DFT results

Task: estimate the DFT (r2SCAN) result for a small hole polaron in Au3SbS3 (R3c, rhombohedral) (remark: no self-trapped carrier was found).
Answer: energy gain upon self-trapping 0.00 eV

Q: What does DFT (r2SCAN) give for a small hole polaron in NaPO3NH3 (P63, hexagonal)?
A: The energy gain upon self-trapping is 0.96 eV, the level position above the VBM is 2.28 eV and the structural distortion energy ΔE_dist is 1.32 eV.

Task: estimate the r2SCAN+rVV10 result for a small hole polaron in ordered RbZnAs0.5P0.5 (P-6m2, hexagonal) (remark: no self-trapped carrier was found).
Answer: energy gain upon self-trapping 0.00 eV

Q: What does DFT (r2SCAN) give for a small electron polaron in ordered Cd0.25Zn0.75Se (P-43m, cubic) (remark: no self-trapped carrier was found)?
A: The energy gain upon self-trapping is 0.00 eV.

Task: estimate the r2SCAN+rVV10 result for a small hole polaron in ordered MoSe0.5S1.5 (P3m1, trigonal) (remark: no self-trapped carrier was found).
Answer: energy gain upon self-trapping 0.00 eV

Q: What does r2SCAN+rVV10 give for a self-trapped hole in La3CuGeSe7 (P63) (remark: no self-trapped carrier was found)?
A: The energy gain upon self-trapping is 0.00 eV.

Q: What does DFT (r2SCAN) give for a small electron polaron in kesterite Cu2BeSnSe4 (remark: no self-trapped carrier was found)?
A: The energy gain upon self-trapping is 0.00 eV.

Q: What does r2SCAN+rVV10 give for a small hole polaron in epsilon-MoO3?
A: The energy gain upon self-trapping is 0.22 eV, the level position above the VBM is 1.13 eV and the structural distortion energy ΔE_dist is 0.91 eV.

Task: estimate the DFT (r2SCAN) result for a small electron polaron in ZrGeO4 (I41/a, tetragonal).
Answer: energy gain upon self-trapping 0.26 eV, trap level below the conduction band edge 1.51 eV and structural distortion energy ΔE_dist 1.25 eV

Q: What does DFT (r2SCAN) give for a self-trapped hole in Ca5Si2N6 (C2/m)?
A: The energy gain upon self-trapping is 0.27 eV, the level position above the VBM is 0.82 eV, the structural distortion energy ΔE_dist is 0.55 eV and the barrier height for site-to-site hopping is 0.07 eV.

Q: What does DFT (r2SCAN) give for a small electron polaron in ZnSc2S4 thiospinel (remark: no self-trapped carrier was found)?
A: The energy gain upon self-trapping is 0.00 eV.

Q: What does DFT (r2SCAN) give for a self-trapped hole in NdMoO4Br (P-1)?
A: The energy gain upon self-trapping is 0.77 eV, the level position above the VBM is 1.79 eV and the structural distortion energy ΔE_dist is 1.02 eV.

Task: estimate the DFT (r2SCAN) result for a small hole polaron in NbRhGe (F-43m, cubic) (remark: no self-trapped carrier was found).
Answer: energy gain upon self-trapping 0.00 eV

Task: estimate the DFT (r2SCAN) result for a small electron polaron in La3ONS2 (C2/m, monoclinic) (remark: no self-trapped carrier was found).
Answer: energy gain upon self-trapping 0.00 eV

Task: estimate the r2SCAN+rVV10 result for a self-trapped hole in As2TeSe2 (C2/m) (remark: The perfect crystal gains by a distortion that a defect or a carrier set off in another calculation, so it is probably unstable at 0 K, and these numbers are for the undistorted form; no self-trapped carrier was found).
Answer: energy gain upon self-trapping 0.00 eV

Task: estimate the r2SCAN+rVV10 result for a small hole polaron in ordered MgTe0.5S0.5 (P3m1, trigonal) (remark: no self-trapped carrier was found).
Answer: energy gain upon self-trapping 0.00 eV

Q: What does r2SCAN+rVV10 give for a small electron polaron in Sr2CaP2 (Ibam, orthorhombic) (remark: no self-trapped carrier was found)?
A: The energy gain upon self-trapping is 0.00 eV.

Task: estimate the DFT (r2SCAN) result for a small electron polaron in Sr2MgUO6 (P21/c, monoclinic).
Answer: energy gain upon self-trapping 0.83 eV, trap level below the conduction band edge 1.65 eV, structural distortion energy ΔE_dist 0.82 eV and barrier height for site-to-site hopping 0.28 eV

Task: estimate the DFT (r2SCAN) result for a small electron polaron in SrCaSi (Pnma, orthorhombic) (remark: no self-trapped carrier was found).
Answer: energy gain upon self-trapping 0.00 eV

Task: estimate the DFT (r2SCAN) result for a small hole polaron in β-AgVO3 (Cm, monoclinic).
Answer: energy gain upon self-trapping 0.25 eV, level position above the VBM 0.64 eV and structural distortion energy ΔE_dist 0.39 eV

Q: What does DFT (r2SCAN) give for a small hole polaron in ilmenite-type CuVO3 (R-3, rhombohedral) (remark: no self-trapped carrier was found)?
A: The energy gain upon self-trapping is 0.00 eV.

Q: What does DFT (r2SCAN) give for a small hole polaron in BaCuSF (P4/nmm, tetragonal) (remark: no self-trapped carrier was found)?
A: The energy gain upon self-trapping is 0.00 eV.

Task: estimate the r2SCAN+rVV10 result for a self-trapped hole in SrS3 (Aea2) (remark: no self-trapped carrier was found).
Answer: energy gain upon self-trapping 0.00 eV

Q: What does DFT (r2SCAN) give for a self-trapped electron in Bi3TaO7 (P-1)?
A: The energy gain upon self-trapping is 0.40 eV, the trap level below the conduction band edge is 1.54 eV, the structural distortion energy ΔE_dist is 1.14 eV and the barrier height for site-to-site hopping is 0.20 eV.

Task: estimate the DFT (r2SCAN) result for a small electron polaron in ordered K1.25Na0.75MoO4 (P1, triclinic).
Answer: energy gain upon self-trapping 1.06 eV, trap level below the conduction band edge 2.32 eV and structural distortion energy ΔE_dist 1.26 eV

Q: What does r2SCAN+rVV10 give for a small electron polaron in Rb2K2OI2 (I4/mmm, tetragonal) (remark: no self-trapped carrier was found)?
A: The energy gain upon self-trapping is 0.00 eV.

Task: estimate the DFT (r2SCAN) result for a small electron polaron in BaTiF6 (R-3m, rhombohedral).
Answer: energy gain upon self-trapping 1.36 eV, trap level below the conduction band edge 2.82 eV, structural distortion energy ΔE_dist 1.46 eV and barrier height for site-to-site hopping 0.46 eV

Q: What does DFT (r2SCAN) give for a small hole polaron in ordered Ba0.5Sr0.5O (R-3m, rhombohedral)?
A: The energy gain upon self-trapping is 0.42 eV, the level position above the VBM is 1.57 eV and the structural distortion energy ΔE_dist is 1.15 eV.

Q: What does DFT (r2SCAN) give for a small hole polaron in CaAl4S7 (Pmn21, orthorhombic)?
A: The energy gain upon self-trapping is 0.45 eV, the level position above the VBM is 1.31 eV, the structural distortion energy ΔE_dist is 0.86 eV and the barrier height for site-to-site hopping is 0.31 eV.

Q: What does DFT (r2SCAN) give for a small electron polaron in Ba2Mg3F10 (C2/m, monoclinic)?
A: The energy gain upon self-trapping is 0.83 eV, the trap level below the conduction band edge is 2.98 eV and the structural distortion energy ΔE_dist is 2.15 eV.

Q: What does DFT (r2SCAN) give for a small electron polaron in LaCuHf2N4 (Cmcm, orthorhombic) (remark: no self-trapped carrier was found)?
A: The energy gain upon self-trapping is 0.00 eV.

Task: estimate the DFT (r2SCAN) result for a small hole polaron in cubic Zr3N4 (remark: no self-trapped carrier was found).
Answer: energy gain upon self-trapping 0.00 eV